Computed values

MACE-MPA-0 (machine-learned potential) gives the (010) surface of MnRh6Al5 (space group Cmmm) (18.9 Å film) a γ_surf of 1.96 J/m^2.